Computed values

crystal, space group, system, method, remark, result
triclinic C₂₄H₁₈Cl₄N₂O₈, P-1, -, r²SCAN+rVV10, -, density of states effective mass for electrons 17 m_0; Nc at room temperature 1.7e+21 cm⁻³; energy separation to the next conduction band 0.80 eV; effective hole mass 27 m_0; mdh* 14 m_0; valence-band effective DOS at room temperature 1.3e+21 cm⁻³
Rh3Al2In, P4/mmm, -, PET-OMat-S (machine-learned potential), without LO-TO splitting, maximum zone-center phonon frequency (no LO-TO splitting) 364 1/cm
MgS (100) deposited on MnTiO₃ (0001), -, -, r²SCAN+rVV10, -, work of interfacial separation 0.704 J m-2; shortest interfacial contact distance 2.13 Å; interface dipole barrier 0.663 eV
monoclinic ordered Ta₀.₁₂₅Nb₀.₈₇₅As₀.₃₇₅P₀.₆₂₅, C2, "neutral arsenic vacancy defect (next to 6 Nb), 32-atom cell", optB88-vdW, -, theoretical occupied-unoccupied gap 0.000 eV